Simulation summary

When Ti2NbSi2 in P4/mbm is calculated with DFT-LDA, the volume of the conventional unit cell (10 atoms) is 147.3 Å³ and the volume per atom is 14.73 Å³.